First-principles data

With r²SCAN+rVV10 with HSE06 band edges, we obtain for a Fm$\bar{3}$m NaF (100)/F$\bar{4}$3m ZnSe (110) junction a valence band offset ΔE$_{v}$ (positive if lower in ZnSe) of -4.12 eV and a conduction band offset ΔE$_{c}$ (positive if lower in ZnSe) of 2.37 eV.
Calculations on a P$\bar{3}$m1 SrZn$_{2}$P$_{2}$ (0001)/R$\bar{3}$m KHoS$_{2}$ (0001) junction with r²SCAN+rVV10 with HSE06 band edges (remark: 4f levels left out) yield a valence band offset ΔE$_{v}$ (positive if lower in KHoS$_{2}$) of -1.01 eV and a conduction band offset ΔE$_{c}$ (positive if lower in KHoS$_{2}$) of -2.74 eV.
Calculations on I-42d CdGeAs2(100) on I-42d MgGeP2(001) with r²SCAN+rVV10 (remark: not checked against measurements) yield a valence band offset ΔE$_{v}$ (positive if lower in MgGeP$_{2}$) of 0.60 eV and a conduction band offset ΔE$_{c}$ (positive if lower in MgGeP$_{2}$) of -0.96 eV.
With r²SCAN+rVV10 with HSE06 band edges, we obtain for a P6$_{3}$/mmc MoSe$_{2}$ (0001)/C2/m AlNbO$_{4}$ (001) junction a valence band offset ΔE$_{v}$ (positive if lower in AlNbO$_{4}$) of 3.02 eV and a conduction band offset ΔE$_{c}$ (positive if lower in AlNbO$_{4}$) of -0.70 eV.
With r²SCAN+rVV10 with HSE06 band edges, we obtain for a P3$_{2}$21 SiO$_{2}$ (10$\bar{1}$0)/Cmcm BaPdS$_{2}$ (110) junction a valence band offset ΔE$_{v}$ (positive if lower in BaPdS$_{2}$) of -3.93 eV and a conduction band offset ΔE$_{c}$ (positive if lower in BaPdS$_{2}$) of 2.73 eV.
With r²SCAN+rVV10 with HSE06 band edges, we obtain for a Cmc2$_{1}$ ZrGeTe$_{4}$ (010)/Cmce Bi$_{2}$TeO$_{6}$ (010) junction a valence band offset ΔE$_{v}$ (positive if lower in Bi$_{2}$TeO$_{6}$) of 2.61 eV and a conduction band offset ΔE$_{c}$ (positive if lower in Bi$_{2}$TeO$_{6}$) of 0.279 eV.
With r²SCAN+rVV10 with HSE06 band edges, we obtain for a F$\bar{4}$3m BAs (111)B/F$\bar{4}$3m BeS (111)A junction, lattice match 4 a valence band offset ΔE$_{v}$ (positive if lower in BeS) of 2.02 eV and a conduction band offset ΔE$_{c}$ (positive if lower in BeS) of -0.308 eV.
With r²SCAN+rVV10 with HSE06 band edges, we obtain for a Fm$\bar{3}$m SrSe (100)/P3$_{1}$21 Te (10$\bar{1}$0) junction a valence band offset ΔE$_{v}$ (positive if lower in Te) of -0.82 eV and a conduction band offset ΔE$_{c}$ (positive if lower in Te) of 1.71 eV.
With r²SCAN+rVV10 with HSE06 band edges, we obtain for a P4/nmm CaHBr (001)/Amm2 KNbO$_{3}$ (010) junction, lattice match 3 a valence band offset ΔE$_{v}$ (positive if lower in KNbO$_{3}$) of 0.597 eV and a conduction band offset ΔE$_{c}$ (positive if lower in KNbO$_{3}$) of 2.46 eV.
With r²SCAN+rVV10 with HSE06 band edges, we obtain for a C2/c BiO$_{2}$ (100)/P$\bar{3}$m1 Ba$_{5}$Nb$_{4}$O$_{15}$ (0001) junction a valence band offset ΔE$_{v}$ (positive if lower in Ba$_{5}$Nb$_{4}$O$_{15}$) of -0.22 eV and a conduction band offset ΔE$_{c}$ (positive if lower in Ba$_{5}$Nb$_{4}$O$_{15}$) of -2.01 eV.
Calculations on a F$\bar{4}$3m BN (110)/P$\bar{3}$m1 SnS$_{2}$ (0001) junction with r²SCAN+rVV10 with HSE06 band edges yield a valence band offset ΔE$_{v}$ (positive if lower in SnS$_{2}$) of -0.677 eV and a conduction band offset ΔE$_{c}$ (positive if lower in SnS$_{2}$) of 2.83 eV.
Calculations on a Fm$\bar{3}$m PbTe (110)/Pnma GdScO$_{3}$ (001) junction with r²SCAN+rVV10 with HSE06 band edges (remark: 4f levels left out) yield a valence band offset ΔE$_{v}$ (positive if lower in GdScO$_{3}$) of 2.48 eV and a conduction band offset ΔE$_{c}$ (positive if lower in GdScO$_{3}$) of -3.42 eV.
With r²SCAN+rVV10 with HSE06 band edges, we obtain for a R$\bar{3}$m SrCN$_{2}$ (01$\bar{1}$2)/Pm$\bar{3}$m ScF$_{3}$ (110) junction a valence band offset ΔE$_{v}$ (positive if lower in ScF$_{3}$) of 4.14 eV and a conduction band offset ΔE$_{c}$ (positive if lower in ScF$_{3}$) of -0.25 eV.
Calculations on P-4m2 InGaP2(100) [zincblende (110)] on P-4m2 InGaAs2(100) [zincblende (110)] with HSE (remark: not checked against measurements) yield a valence band offset ΔE$_{v}$ (positive if lower in InGaAs$_{2}$) of -0.53 eV and a conduction band offset ΔE$_{c}$ (positive if lower in InGaAs$_{2}$) of 0.68 eV.
Calculations on a Fm$\bar{3}$m SnF$_{3}$ (100)/Fm$\bar{3}$m PbSe (100) junction with r²SCAN+rVV10 with HSE06 band edges yield a valence band offset ΔE$_{v}$ (positive if lower in PbSe) of -3.44 eV.
With r²SCAN+rVV10 with HSE06 band edges, we obtain for an Ia$\bar{3}$ In$_{2}$O$_{3}$ (110)/R$\bar{3}$c RhF$_{3}$ (10$\bar{1}$4) junction a valence band offset ΔE$_{v}$ (positive if lower in RhF$_{3}$) of -0.38 eV and a conduction band offset ΔE$_{c}$ (positive if lower in RhF$_{3}$) of -0.98 eV.
Calculations on Fm-3m NaF(100) on P21/c Ag2SiS3(001) with r²SCAN+rVV10 with HSE06 band edges yield a valence band offset ΔE$_{v}$ (positive if lower in Ag$_{2}$SiS$_{3}$) of -2.91 eV and a conduction band offset ΔE$_{c}$ (positive if lower in Ag$_{2}$SiS$_{3}$) of 3.42 eV.
With r²SCAN+rVV10 with HSE06 band edges, we obtain for a Pm$\bar{3}$m KMgH$_{3}$ (100)/Immm K$_{2}$PtS$_{2}$ (011) junction a valence band offset ΔE$_{v}$ (positive if lower in K$_{2}$PtS$_{2}$) of -0.90 eV and a conduction band offset ΔE$_{c}$ (positive if lower in K$_{2}$PtS$_{2}$) of 0.31 eV.
With HSE, we obtain for a P$\bar{4}$m2 AlInAs$_{2}$ (001) [zincblende (100)]/I$\bar{4}$2d CdGeAs$_{2}$ (100) junction, lattice match 4 (remark: not checked against measurements) a valence band offset ΔE$_{v}$ (positive if lower in CdGeAs$_{2}$) of -0.26 eV and a conduction band offset ΔE$_{c}$ (positive if lower in CdGeAs$_{2}$) of 0.70 eV.
With r²SCAN+rVV10 with HSE06 band edges, we obtain for a P$\bar{4}$m2 AlInAs$_{2}$ (112) [zincblende (110)]/P$\bar{4}$m2 InGaAs$_{2}$ (100) [zincblende (110)] junction, lattice match 4 (remark: not checked against measurements) a valence band offset ΔE$_{v}$ (positive if lower in InGaAs$_{2}$) of -0.30 eV and a conduction band offset ΔE$_{c}$ (positive if lower in InGaAs$_{2}$) of 0.53 eV.
With r²SCAN+rVV10 with HSE06 band edges, we obtain for a Fm$\bar{3}$m KH (100)/Fd$\bar{3}$m Ge (100) junction a valence band offset ΔE$_{v}$ (positive if lower in Ge) of -4.10 eV and a conduction band offset ΔE$_{c}$ (positive if lower in Ge) of -0.260 eV.
Calculations on a F$\bar{4}$3m ScNiBi (110)/P6$_{3}$/mmc BN (0001) junction with r²SCAN+rVV10 with HSE06 band edges yield a valence band offset ΔE$_{v}$ (positive if lower in BN) of 3.35 eV and a conduction band offset ΔE$_{c}$ (positive if lower in BN) of -1.96 eV.
With r²SCAN+rVV10 with HSE06 band edges, we obtain for a R$\bar{3}$m RbLaO$_{2}$ (0001)/R3m MoS$_{2}$ (0001) junction a valence band offset ΔE$_{v}$ (positive if lower in MoS$_{2}$) of 0.45 eV and a conduction band offset ΔE$_{c}$ (positive if lower in MoS$_{2}$) of 3.79 eV.
With r²SCAN+rVV10 with HSE06 band edges, we obtain for a P4$_{1}$2$_{1}$2 SiO$_{2}$ (101)/R$\bar{3}$c Ga$_{2}$O$_{3}$ (0001) junction a valence band offset ΔE$_{v}$ (positive if lower in Ga$_{2}$O$_{3}$) of 0.352 eV and a conduction band offset ΔE$_{c}$ (positive if lower in Ga$_{2}$O$_{3}$) of 3.27 eV. In the lab, the interface of SiO2 with Ga2O3 shows a valence band offset of 1.23 eV (Ga2O3's edge is the higher, ALD-deposited SiO2 film, XPS) and a conduction band offset of 2.87 eV (SiO2's edge is the higher, ALD-deposited SiO2 film, from valence offset and gaps, XPS).